DFT results

According to r2SCAN meta-GGA, Zr2VTe4 [P-1] has a total moment μ_tot of 0.00 μB per formula unit. According to r2SCAN+U, orthorhombic ZnCrRhO4 [Imma, no. 74] has a total moment μ_tot of 0.00 μB per formula unit. At the r2SCAN meta-GGA level, orthorhombic Ti3NbAs2 [Pmm2, no. 25] shows a total moment μ_tot of 0.00 μB per formula unit. According to r2SCAN meta-GGA, monoclinic Ba2ZnSi2 [C2/m, no. 12] has a total moment μ_tot of 0.16 μB per formula unit.